Computed values

CuAlBr4 (P-42c), n-type conduction
functional: HSE06 + spin-orbit coupling
highest power factor over relaxation time (300 K): 2.3 ×10¹⁰ W/(m K² s)
highest power factor over relaxation time (600 K): 6.3 ×10¹⁰ W/(m K² s)
highest power factor over relaxation time (900 K): 11 ×10¹⁰ W/(m K² s)

Bi2WO6 (C2/m), free holes
functional: HSE06 + spin-orbit coupling
highest power factor over relaxation time (300 K): 10 ×10¹⁰ W/(m K² s)
highest power factor over relaxation time (600 K): 18 ×10¹⁰ W/(m K² s)
highest power factor over relaxation time (900 K): 24 ×10¹⁰ W/(m K² s)

hexagonal WC (P-6m2), n-type conduction
functional: HSE06 + spin-orbit coupling
highest power factor over relaxation time (300 K): 0.013 ×10¹⁰ W/(m K² s)
highest power factor over relaxation time (600 K): 0.028 ×10¹⁰ W/(m K² s)
highest power factor over relaxation time (900 K): 5e-06 ×10¹⁰ W/(m K² s)

MgTa2N4 (Cmcm), n-type conduction
functional: HSE06 + spin-orbit coupling
highest power factor over relaxation time (300 K): 5.0 ×10¹⁰ W/(m K² s)
highest power factor over relaxation time (600 K): 14 ×10¹⁰ W/(m K² s)
highest power factor over relaxation time (900 K): 27 ×10¹⁰ W/(m K² s)

Ba2SnTe3 (C2/c), free holes
functional: r2SCAN + spin-orbit coupling
highest power factor over relaxation time (300 K): 18 ×10¹⁰ W/(m K² s)
highest power factor over relaxation time (600 K): 21 ×10¹⁰ W/(m K² s)
highest power factor over relaxation time (900 K): 19 ×10¹⁰ W/(m K² s)

In7AlP8 (F-43m), electrons
functional: r2SCAN + spin-orbit coupling
highest power factor over relaxation time (with a coefficient of at least 100 microvolt per K, 300 K): 1.3 ×10¹⁰ W/(m K² s)
highest power factor over relaxation time (with a coefficient of at least 100 microvolt per K, 600 K): 3.4 ×10¹⁰ W/(m K² s)

Ba3YIrO6 (R-3c), free holes
functional: r2SCAN + spin-orbit coupling
remark: The holes are so heavy that they may hop rather than move in bands, which the calculation assumes
highest power factor over relaxation time (300 K): 6.1 ×10¹⁰ W/(m K² s)
highest power factor over relaxation time (600 K): 4.8 ×10¹⁰ W/(m K² s)
highest power factor over relaxation time (900 K): 3.8 ×10¹⁰ W/(m K² s)

Cd4TeSe3 (P-43m), electrons
functional: r2SCAN + spin-orbit coupling
highest power factor over relaxation time (300 K): 1.2 ×10¹⁰ W/(m K² s)
highest power factor over relaxation time (600 K): 3.2 ×10¹⁰ W/(m K² s)
highest power factor over relaxation time (900 K): 5.9 ×10¹⁰ W/(m K² s)